Crystal  Symmetry  Functional  Remark  Result
K4Mo3Re6O27  #156  r²SCAN  -  magnetic moment 0.00 μB per formula unit
Zr2NbCu  #129  r2SCAN+rVV10  -  magnetic moment 0.00 μB/formula unit
K3MoSbF5  P-1  r2SCAN+U  -  total magnetic moment 0.00 μB per formula unit
BaMnO3  #186  rVV10  in its own antiferromagnetic order  total spin moment 0.00 μB per formula unit
Cs2AgCrCl6  P-3m1  r²SCAN  other calculations of this phase find no net moment  net magnetic moment 3.0 μB per formula unit
CuAl5S8  #216  r2SCAN+rVV10  -  total spin moment per formula unit 0.00 μB
LuIn3O6  #206  HSE06  -  magnetic moment 0.00 μB/formula unit
TiVGaN  #186  PBEsol  -  net moment per formula unit 0.00 μB
LaPaAl2  #38  r²SCAN  the magnetic order is undecided  net magnetic moment 0.00 μB per formula unit
Ta3N5  Cmcm  r²SCAN  -  total spin moment 0.00 μB per formula unit
AuSiP  #160  rev-vdW-DF2  -  M_tot 0.00 μB per formula unit
Pb2MgS3  #123  r2SCAN+rVV10  -  net magnetic moment 0.00 μB per formula unit
Ag2TeSe3  Cc  r2SCAN+rVV10  -  net moment per formula unit 0.00 μB
tychite (Na6Mg2(CO3)4(SO4))  -  r²SCAN  -  magnetic moment 0.00 μB/formula unit
Ga2TiO4Se  #5  r2SCAN+U+rVV10  -  magnetic moment 0.00 μB/formula unit
LiAgSe  #166  r2SCAN+D4  -  magnetic moment 0.00 μB/formula unit
TiVWNbO8  #47  PBEsol  another spin order may be lower  total magnetic moment 2.34 μB/formula unit
NaScTeSe  P3m1  r2SCAN+rVV10  -  total magnetic moment per formula unit 0.00 μB
Ba3HfNb4O15  #100  r2SCANh  -  magnetic moment 0.00 μB per formula unit
mullite-type Bi2Fe4O9  -  PBE+D3  D3 may have made this false; in its own antiferromagnetic order  magnetic moment per formula unit 0.00 μB
MnS2  #166  r2SCAN+rVV10+SOC  other calculations of this phase find no net moment  net magnetic moment 3.00 μB per formula unit
GaTaF6  #225  r²SCAN  -  magnetic moment per formula unit 0.00 μB
PdBi  #141  r²SCAN  -  magnetic moment per formula unit 0.00 μB
SrPbF4  #123  r²SCAN  -  total spin moment 0.00 μB/formula unit